{"formula": "IrTaSe4", "sg": "Cm", "xc": "r2SCAN+rVV10", "valence-band hole effective mass at an angle of 15° to the reciprocal axis a* [m_e]": 0.84, "hole effective mass along the b axis [m_e]": 1.1, "hole effective mass at 15 degrees from the crystallographic c direction [m_e]": 2.6}
{"formula": "FrNaF2", "sg": "P4/nmm", "xc": "r2SCAN", "effective mass of holes in the a–b plane [m_e]": 1.3}
{"formula": "AuFr4Br3", "sg": "Cmmm", "xc": "r2SCAN+rVV10", "hole effective mass along [001] [m_e]": 1.8, "hole effective mass along the b axis [m_e]": 3.5, "a-axis hole effective mass [m_e]": 7.3}
{"formula": "C16H14BrNO2S2", "sg": "P-1", "xc": "r2SCAN+rVV10", "effective mass of holes at an angle of 11° to [1−10] [m_e]": 2.9, "effective mass of holes at an angle of 11° to [110] [m_e]": 16, "hole effective mass at 11° from the c* axis [m_e]": 43}
{"formula": "Cu2MgSrH6", "sg": "C2/c", "xc": "r2SCAN", "hole effective mass at 4 degrees from the crystallographic c direction [m_e]": 0.62, "valence-band hole effective mass at an angle of 4° to the reciprocal axis a* [m_e]": 0.81, "hole effective mass along the b axis [m_e]": 1.0}
{"formula": "AgLiH2F8", "sg": "P-1", "xc": "r2SCAN+rVV10", "m_h* (14° from b*) [m_e]": 3.8, "effective mass of holes at 14° to the a-axis [m_e]": 8.8}
{"formula": "UAg3Br2Cl6", "sg": "C2/m", "xc": "r2SCAN+U", "effective mass of holes at an angle of 10° to [101] [m_e]": 1.8, "hole effective mass along the b axis [m_e]": 1.9, "hole effective mass at 24 degrees from the crystallographic c direction [m_e]": 4.4}
{"formula": "C15H17N5S2", "sg": "P-1", "xc": "r2SCAN+rVV10", "effective mass of holes at 15° to the a-axis [m_e]": 5.8, "effective mass of holes at an angle of 13° to [1−10] [m_e]": 20}